| Formula | Space group | Method | Result |
|---|---|---|---|
| FeRuRh2Ir4 | P4/mmm | r2SCAN + spin-orbit coupling | iron orbital moment m_orb for S ∥ a 0.083 Bohr magnetons |
| C14H18CuMo4N10O13 | P-1 | r2SCAN + spin-orbit coupling | μ_orb of Cu (spins ∥ [0.90 0.42 1]) 0.021 Bohr magnetons; μ_orb of Cu (spins ∥ [0.22 1 −0.63]) 0.031 Bohr magnetons |
| SrIn2CrF8 | P-1 | r2SCAN + spin-orbit coupling | μ_orb of Cr (spins ∥ [1 −0.05 −0.42]) -0.032 Bohr magnetons |
| Zr2FeP | Amm2 | r2SCAN + spin-orbit coupling | iron orbital moment m_orb for S ∥ a 0.049 Bohr magnetons; local orbital moment on Fe for spin quantisation along the c axis 0.048 Bohr magnetons |
| MnIrS3 | R-3 | r2SCAN + spin-orbit coupling | local orbital moment on Ir for spin quantisation along the c axis 0.022 Bohr magnetons; local orbital moment on S for spin quantisation along the c axis 0.006 Bohr magnetons; iridium orbital moment m_orb for S ∥ a 0.014 Bohr magnetons; sulfur orbital moment m_orb for S ∥ a 0.007 Bohr magnetons |
| VFeNiGa | F-43m | r2SCAN + spin-orbit coupling | local orbital moment on Ni for spin quantisation along the c axis 0.011 Bohr magnetons; nickel orbital moment m_orb for S ∥ a 0.005 Bohr magnetons |
| VRhGa2 | Fm-3m | r2SCAN + spin-orbit coupling | vanadium orbital moment m_orb for S ∥ a -0.006 Bohr magnetons; rhodium orbital moment m_orb for S ∥ a 0.008 Bohr magnetons |
| TiMnIr2 | Fm-3m | r2SCAN + spin-orbit coupling | titanium orbital moment m_orb for S ∥ a 0.004 Bohr magnetons; manganese orbital moment m_orb for S ∥ a 0.031 Bohr magnetons; iridium orbital moment m_orb for S ∥ a 0.031 Bohr magnetons |